We ran HSE06 on CdSn₂I₄Br₂ in C2/m and found that its electron band mass is 0.40 m_e.

When Na₂MnSe₃ in C2/m is calculated with r2SCAN, the electron band mass is 1.90 m_e.

When Cs2Zn2AsP in P-3m1 (2 + 2 superlattice) is calculated with PBEsol (remark: doubtful: the gap is so narrow that the bands may be inverted), the electron band mass is 0.33 m_e.

When ilmenite-type MgGeO₃ in R3̄ (-1.5% [11̄00] uniaxial strain, lateral dimensions fixed) is calculated with r2SCAN, the electron band mass is 0.36 m_e.

We ran HSEsol+SOC on NaScCuAgCl₆ in R3 and found that its electron band mass is 2.51 m_e.

When InGa₃Sb₄ in P4̄3m is calculated with r²SCAN+rVV10, the electron band mass is 0.03 m_e.

We ran LMBJ on Be₄CoAl in F4̄3m (remark: doubtful: the gap is so narrow that the bands may be inverted) and found that its electron band mass is 3.81 m_e.

When Cs₂ZnGeCl₆ in Fm3̄m is calculated with r2SCAN (remark: doubtful: the cell's symmetry or starting geometry may have kept it from a lower structure), the electron band mass is 0.32 m_e.

We ran r2SCAN on SrCeAg₂F₈ in Pmmm and found that its electron band mass is 21.00 m_e.

We ran WC on Rb2InScS4 in P-3m1 and found that its electron band mass is 0.91 m_e.

We ran PBEsol on Fr₂Ag₃Cl₅ in C2/m and found that its electron band mass is 0.36 m_e.

We ran r2SCAN on Fr₃(B₁₂H₁₂)Cl in R3̄m and found that its electron band mass is 0.42 m_e.

When LiBrF4 in I-4 is calculated with r2SCAN, the electron band mass is 2.40 m_e.

When LaHfSbO₆ in P312 is calculated with r2SCAN, the electron band mass is 0.58 m_e.

We ran HSE06 on Rb₂Ag₂SeTe in P6̄m2 and found that its electron band mass is 0.14 m_e.

When La2Zn2SbAsO2 in P4mm is calculated with r2SCAN, the electron band mass is 0.22 m_e.

When MgCd₂ZnO₄ in Imma is calculated with r2SCAN, the electron band mass is 0.20 m_e.

We ran LAK on NaRhSe2 in R-3m and found that its electron band mass is 0.33 m_e.

When C₁₃H₁₃BrN₂O₃ in P1̄ is calculated with r²SCAN+rVV10, the electron band mass is 6.60 m_e.

When CsCuC₂ in P4₂/mmc is calculated with r2SCAN, the electron band mass is 0.48 m_e.

We ran r2SCAN on AlB4As5 in Imm2 (remark: doubtful) and found that its electron band mass is 0.31 m_e.

We ran r²SCAN+D3(BJ) on TiSn₃S₈ in P3m1 (remark: doubtful) and found that its electron band mass is 1.13 m_e.

When CdHgZn₄Te₆ in P3m1 is calculated with r2SCAN, the electron band mass is 0.09 m_e.

When Ge₂H₂Cl₄ in P2₁/c is calculated with rVV10, the electron band mass is 1.84 m_e.